Calculated properties

V2Fe3Ge2 [R3m], (01-12) slab, top layer a half layer of Fe, then 2 Ge, from the bulk band edges; hybrid DFT (HSE06); VBM depth below vacuum: 5.19 eV
Sr2AgIn7 [P-4m2]; DFT (r2SCAN); absorption cross section per particle volume (C_abs/V) for a small sphere immersed in water, 400 to 700 nm: 12 μm²/μm³; absorption cross section per particle volume (C_abs/V) for a small sphere immersed in water, 700 to 1350 nm: 5.0 μm²/μm³
Hf2CoAl8 [P4/mmm]; DFT (r2SCAN); magnitude of the Co quadrupole coupling constant: 29.0 MHz; highest-frequency Co NQR line: 6.21 MHz
BaTiO3 (barium titanium oxide) [P-3m1]; r2SCAN+SOC; spin splitting ΔEVB: 0.00 meV; valence-band spin-splitting coefficient α: 0.00 eV Å; conduction-band spin splitting Δc: 0.00 meV; spin-splitting coefficient α for conduction electrons: 0.00 eV Å
K3CeU2Se6 [C2/m]; r2SCAN+rVV10; energy above the hull (EAH): 0.0 meV/atom; cohesive energy: 4.71 eV atom⁻¹; D_calc: 5.45 g/cm3; DFT+SOC formation energy: -1.747 eV atom⁻¹
Hf2Fe3Ir [R-3m]; r2SCAN+SOC; local orbital moment on Fe for spin quantisation along the c axis: 0.056 Bohr magnetons; orbital contribution to the Fe magnetic moment with spins oriented along the a axis: 0.092 Bohr magnetons
CuGa3P2S2 [P-4m2]; DFT (r2SCAN); frequency of the lowest Γ-point optical mode (negative values denote imaginary frequencies): 74.85 cm-1; directionally averaged lattice thermal conductivity κL at 300 K: 14.65 W m⁻¹ K⁻¹; lattice thermal conductivity perpendicular to the c axis at 300 K: 16.64 W m⁻¹ K⁻¹; c-axis lattice thermal conductivity at 300 K: 10.66 W m⁻¹ K⁻¹; average lattice thermal conductivity of the isotopically pure crystal at 300 K: 14.90 W m⁻¹ K⁻¹
La5Au [P4/mmm]; DFT (r2SCAN); bandwidth of hyperbolic dispersion: 0.00 eV; mean imaginary part of the interband dielectric function from 800 to 2500 nm: 45
La4SnSbN [Cmcm]; r2SCAN+rVV10; 5d-projected local density of states at the Fermi level per eV per lanthanum atom: 0.64; 4f-projected local density of states at the Fermi level per eV per lanthanum atom: 0.066; 5s-projected local density of states at the Fermi level per eV per tin atom: 0.004; 5p-projected local density of states at the Fermi level per eV per tin atom: 0.15; 5s-projected local density of states at the Fermi level per eV per antimony atom: 0.004; 5p-projected local density of states at the Fermi level per eV per antimony atom: 0.064
MgRu2Sb [Fm-3m]; DFT (r2SCAN); Drude plasma frequency: 5.71 eV; root-mean-square Fermi velocity: 7.68 ×10⁵ m/s; bulk resistivity × electron mean free path: 12.1 ×10⁻¹⁶ Ω m²
BaTi4O9 [Pmmn], Ba migration by the interstitial mechanism, charge: 2, path: the easiest; r2SCAN on a learned potential's paths; activation energy for migration: 3.22 eV
YIrF7 [P21/c]; DFT (r2SCAN); mh* (∥ b): 19 m_e